compound  symmetry  case  theory  result  lab value
alpha-AgGaO2  R-3m  -  PBEsol+D3  theoretical Eg 0.62 eV  band gap = 2.38 eV (α, delafossite)
K4V2O5S2  C2/m  -  r2SCAN  theoretical Eg 1.98 eV  -
Ba2Sr2Cu3CoO12  Pm  -  r2SCAN  average Bader volume per Ba atom 19.5 Å^3; average Bader volume per Sr atom 15.2 Å^3; average Bader volume per Cu atom 7.4 Å^3; average Bader volume per Co atom 6.6 Å^3; average Bader volume per O atom 11.4 Å^3  -
CrTiTaO6  P-31c  -  r2SCAN+U  formation energy relative to the convex hull 106 meV/atom; mass density 6.56 g cm⁻³; E_form (SOC) -2.910 eV per atom  -
LaRhIr  Imma  -  r2SCAN  elastic constant C11 257 GPa; elastic constant C12 114 GPa; elastic constant C13 145 GPa; elastic constant C22 239 GPa; elastic constant C23 133 GPa; elastic constant C33 217 GPa  -
intermetallic YCu3Al2  P6/mmm  -  r2SCAN  Im ε_inter at ħω = 0.5 eV 68; Im ε_inter at ħω = 0.75 eV 33; Im ε_inter at ħω = 1 eV 23; Im ε_inter at ħω = 1.25 eV 18; Im ε_inter at ħω = 1.5 eV 13; Im ε_inter at ħω = 2 eV 9.0  -
HgCr2(P2O7)2  P-1  -  r2SCAN+U  maximum spin moment within an atomic sphere 2.41 Bohr magnetons  -
ordered In0.375Ga0.625Se0.625S0.375  P3m1  -  HSE06+D3(BJ)  lowest optical phonon frequency at Γ (imaginary shown as negative) 15.61 cm^-1  -
CuZn2GaTe4 (copper zinc gallium telluride)  I-42m  -  r2SCAN+rVV10  hole effective mass mh* in the (001) plane 0.48 m₀; effective mass of holes in the c direction 0.50 m₀  -
intermetallic La2Au3Zn4Ga  P-4m2  -  r2SCAN  ratio of absorption cross-section to particle volume for a small sphere suspended in water at wavelengths of 400 to 700 nm 23 μm²/μm³; ratio of absorption cross-section to particle volume for a small sphere suspended in water at wavelengths of 700 to 1350 nm 4.5 μm²/μm³  -
BaYPdNiO5  P4mm  keeping the BaYCuNiO5 lattice  PBEsol+DMFT  max. long-lived d moment (PM state) 0.822 Bohr magnetons; maximum instantaneous local moment of a d shell 1.479 Bohr magnetons; quasi-particle mass in units of the bare band mass 3.025  -
TaNbO5 (tantalum niobium oxide)  Pnma  -  r2SCAN+rVV10  mass density 4.73 g cm⁻³; energy relative to competing phases 138 meV/atom; cohesive energy per atom 7.09 eV per atom  -